Computed values

Mn5C2 (C2/c) was studied in DFT-r2SCAN (remark: metallic, and in good metals electrons carry most of the heat), where its Pugh's ratio B/G equals 1.74, its longitudinal acoustic velocity equals 5.98 km s⁻¹, its shear wave velocity equals 3.41 km s⁻¹, its Debye sound velocity v_D equals 3.79 km s⁻¹, its Debye temperature equals 518 K and its glass limit of κ_lat equals 1.5 W/m-K.

MgZn2N2 (P-3m1) was studied in DFT-r2SCAN, where its Pugh's ratio B/G equals 2.19, its longitudinal acoustic velocity equals 6.44 km s⁻¹, its shear wave velocity equals 3.43 km s⁻¹, its Debye sound velocity v_D equals 3.83 km s⁻¹, its Debye temperature equals 515 K and its glass limit of κ_lat equals 1.5 W/m-K.

Within DFT-r2SCAN, LaSnF7 (P21) is found to have a Pugh's ratio B/G of 1.48, a longitudinal acoustic velocity of 3.92 km s⁻¹, a shear wave velocity of 2.34 km s⁻¹, a Debye sound velocity v_D of 2.59 km s⁻¹, a Debye temperature of 301 K and a glass limit of κ_lat of 0.73 W/m-K.

Within r²SCAN+rVV10, Sr2CaLaS4 (P2/m) (remark: metallic, and in good metals electrons carry most of the heat) is found to have a Pugh's ratio B/G of 1.60, a longitudinal acoustic velocity of 5.47 km s⁻¹, a shear wave velocity of 3.20 km s⁻¹, a Debye sound velocity v_D of 3.55 km s⁻¹, a Debye temperature of 359 K and a glass limit of κ_lat of 0.76 W/m-K.

Within DFT-r2SCAN, HfZr4TiSi4 (P4/m) (remark: metallic, and in good metals electrons carry most of the heat) is found to have a Pugh's ratio B/G of 1.41, a longitudinal acoustic velocity of 6.53 km s⁻¹, a shear wave velocity of 3.94 km s⁻¹, a Debye sound velocity v_D of 4.36 km s⁻¹, a Debye temperature of 494 K and a glass limit of κ_lat of 1.2 W/m-K.

TaRu2Zn (P4/mmm) was studied in DFT-r2SCAN (remark: metallic, and in good metals electrons carry most of the heat), where its Pugh's ratio B/G equals 2.28, its longitudinal acoustic velocity equals 5.45 km s⁻¹, its shear wave velocity equals 2.87 km s⁻¹, its Debye sound velocity v_D equals 3.21 km s⁻¹, its Debye temperature equals 392 K and its glass limit of κ_lat equals 1.0 W/m-K.

Within r²SCAN+rVV10, Hg5I2 (C2/m) is found to have a Pugh's ratio B/G of 2.24, a longitudinal acoustic velocity of 1.93 km s⁻¹, a shear wave velocity of 1.02 km s⁻¹, a Debye sound velocity v_D of 1.14 km s⁻¹, a Debye temperature of 108 K and a glass limit of κ_lat of 0.22 W/m-K.

Within DFT-r2SCAN, V4Si2C (Pbam) (remark: metallic, and in good metals electrons carry most of the heat) is found to have a Pugh's ratio B/G of 1.66, a longitudinal acoustic velocity of 8.41 km s⁻¹, a shear wave velocity of 4.86 km s⁻¹, a Debye sound velocity v_D of 5.40 km s⁻¹, a Debye temperature of 698 K and a glass limit of κ_lat of 1.9 W/m-K.

Within DFT-r2SCAN, Ta5Mn (P4/mmm) (remark: metallic, and in good metals electrons carry most of the heat) is found to have a Pugh's ratio B/G of 2.70, a longitudinal acoustic velocity of 4.50 km s⁻¹, a shear wave velocity of 2.24 km s⁻¹, a Debye sound velocity v_D of 2.51 km s⁻¹, a Debye temperature of 292 K and a glass limit of κ_lat of 0.76 W/m-K.

Zr4GaC2Bi (P-6m2) was studied in DFT-r2SCAN (remark: metallic, and in good metals electrons carry most of the heat), where its Pugh's ratio B/G equals 1.61, its longitudinal acoustic velocity equals 5.54 km s⁻¹, its shear wave velocity equals 3.23 km s⁻¹, its Debye sound velocity v_D equals 3.58 km s⁻¹, its Debye temperature equals 408 K and its glass limit of κ_lat equals 0.98 W/m-K.

Ca3Zn8Al3 (Immm) was studied in DFT-r2SCAN (remark: metallic, and in good metals electrons carry most of the heat), where its Pugh's ratio B/G equals 1.65, its longitudinal acoustic velocity equals 5.03 km s⁻¹, its shear wave velocity equals 2.91 km s⁻¹, its Debye sound velocity v_D equals 3.23 km s⁻¹, its Debye temperature equals 364 K and its glass limit of κ_lat equals 0.86 W/m-K.

C6H8AgN3O2 (P21) was studied in r²SCAN+rVV10, where its Pugh's ratio B/G equals 2.85, its longitudinal acoustic velocity equals 3.92 km s⁻¹, its shear wave velocity equals 1.92 km s⁻¹, its Debye sound velocity v_D equals 2.15 km s⁻¹, its Debye temperature equals 306 K and its glass limit of κ_lat equals 0.99 W/m-K.